Simulation summary

| compound | space group | functional | result |
|---|---|---|---|
| Ga3AsN2 | I-4m2 | optB88-vdW | conventional cell volume (Z = 2) 185.2 Å³ |
| NaBaCdSb | F-43m | HSE06 | conventional cell volume (Z = 4) 529.6 Å³ |
| trinickel tetrasulfide (Ni3S4) | Fd-3m | MS2 | conventional cell volume 854.0 Å³; number of formula units Z 8 |
| MoRh | R-3m | optPBE-vdW | conventional cell volume (hexagonal axes) 89.87 Å³; number of formula units Z 3; volume per atom 14.98 Å³ |
| AlMoCo2 | Cmmm | PBEsol | conventional cell volume (8 atoms) 96.74 Å³; volume per atom 12.09 Å³ |
| Mg3Hg2Se5 | Imm2 | r2SCAN | conventional cell volume 550.0 Å³; number of formula units Z 2; volume per atom 27.50 Å³ |
| VTaCO | P-6m2 | r2SCAN | conventional cell volume (Z = 1) 46.96 Å³ |
| CaMg3Hf4Co6 | Pm | HSE06 | conventional cell volume (Z = 1) 228.7 Å³; volume per atom 16.33 Å³ |